rev-vdW-DF2 run on PdBrCl (P3m1) finished: ρ_calc = 4.75 g/cc, formation energy with respect to competing phases = 15 meV/atom
r2SCAN+rVV10 run on La2Th3Si3C (P6_3/mcm) finished: ρ_calc = 7.90 g/cc, cohesive energy per atom = 6.17 eV atom⁻¹, density of states at the Fermi energy = 0.746 per eV per atom
r2SCAN run on Si9P4H18 (R3) finished: ρ_calc = 0.66 g/cc, formation energy with respect to competing phases = 23 meV/atom, cohesive energy per atom = 3.17 eV atom⁻¹
r2SCAN+rVV10 run on IrTeBr (P3m1) finished: ρ_calc = 8.64 g/cc, formation energy with respect to competing phases = 40 meV/atom, cohesive energy per atom = 4.16 eV atom⁻¹
r2SCAN run on MoMn2Ga2 (I4/mmm) finished: ρ_calc = 7.65 g/cc, cohesive energy per atom = 3.57 eV atom⁻¹, density of states at the Fermi energy = 0.799 per eV per atom
r2SCAN run on Y2ON (I41/amd) finished: ρ_calc = 6.08 g/cc, formation energy with respect to competing phases = 34 meV/atom, cohesive energy per atom = 6.55 eV atom⁻¹, density of states at the Fermi energy = 0.23 per eV per atom
r2SCAN run on PrPdCd4 (P-6m2) finished: ρ_calc = 8.64 g/cc, formation energy with respect to competing phases = 43 meV/atom, density of states at the Fermi energy = 0.55 per eV per atom
r2SCAN run on K3Cu4F13 (I4/mmm) finished: ρ_calc = 4.20 g/cc, cohesive energy per atom = 3.59 eV atom⁻¹, density of states at the Fermi energy = 0.28 per eV per atom
PBE run on CsLu2In3 (I4/mmm), no spin finished: ρ_calc = 6.04 g/cc, cohesive energy per atom = 2.87 eV atom⁻¹, density of states at the Fermi energy = 1.00 per eV per atom
r2SCAN+rVV10 run on LiMg(CN2)(N3) (P2/m) finished: ρ_calc = 2.23 g/cc, formation energy with respect to competing phases = 82 meV/atom, cohesive energy per atom = 4.87 eV atom⁻¹
r2SCAN+rVV10 run on CdZn2InTe4 (R3m) finished: ρ_calc = 5.96 g/cc, formation energy with respect to competing phases = 44 meV/atom, cohesive energy per atom = 2.63 eV atom⁻¹, density of states at the Fermi energy = 0.12 per eV per atom
r2SCAN+rVV10 run on Rb2LiVI6 (C2/m) finished: ρ_calc = 4.40 g/cc, formation energy with respect to competing phases = 5 meV/atom, cohesive energy per atom = 2.93 eV atom⁻¹
r2SCAN run on CsCo2F7 (P4/mbm) finished: ρ_calc = 4.31 g/cc, formation energy with respect to competing phases = 25 meV/atom, cohesive energy per atom = 3.98 eV atom⁻¹
vdW-DF-cx run on La2GeI2 (P-3m1) finished: ρ_calc = 5.46 g/cc, formation energy with respect to competing phases = -2 meV/atom
r2SCAN run on SrPbLu2O6 (P2_1) finished: ρ_calc = 8.91 g/cc, formation energy with respect to competing phases = 63 meV/atom, cohesive energy per atom = 5.87 eV atom⁻¹
r2SCAN+rVV10 run on BaLaSb (I4/mmm) finished: ρ_calc = 5.81 g/cc, cohesive energy per atom = 4.17 eV atom⁻¹, density of states at the Fermi energy = 0.929 per eV per atom
r2SCAN run on Ba2AuCdPb6 (Cm) finished: ρ_calc = 9.23 g/cc, formation energy with respect to competing phases = 29 meV/atom, cohesive energy per atom = 2.97 eV atom⁻¹, density of states at the Fermi energy = 0.34 per eV per atom
r2SCAN run on BaVIr5P2 (P4/mmm) finished: ρ_calc = 13.12 g/cc, cohesive energy per atom = 6.26 eV atom⁻¹, density of states at the Fermi energy = 0.35 per eV per atom
r2SCAN run on LuIr2Ge2 (I4/mmm) finished: ρ_calc = 13.63 g/cc, formation energy with respect to competing phases = 92 meV/atom, cohesive energy per atom = 6.01 eV atom⁻¹, density of states at the Fermi energy = 0.31 per eV per atom
PBEsol run on CaTc3Rh3P4 (P-6m2) finished: ρ_calc = 8.31 g/cc, density of states at the Fermi energy = 0.55 per eV per atom
r2SCAN+rVV10 run on CuB2C8N8 (C2/m) finished: ρ_calc = 1.74 g/cc, formation energy with respect to competing phases = 633 meV/atom, cohesive energy per atom = 5.82 eV atom⁻¹
r2SCAN run on Ni3InAlSe2 (R-3m) finished: ρ_calc = 7.08 g/cc, formation energy with respect to competing phases = 205 meV/atom, cohesive energy per atom = 3.92 eV atom⁻¹, density of states at the Fermi energy = 0.46 per eV per atom
r2SCAN run on CeRe4B4 (P4_2/n) finished: ρ_calc = 13.20 g/cc, formation energy with respect to competing phases = 51 meV/atom, cohesive energy per atom = 6.93 eV atom⁻¹, density of states at the Fermi energy = 0.90 per eV per atom
r2SCAN run on NaCuH2 (I-42d) finished: ρ_calc = 3.47 g/cc, formation energy with respect to competing phases = 38 meV/atom, cohesive energy per atom = 2.54 eV atom⁻¹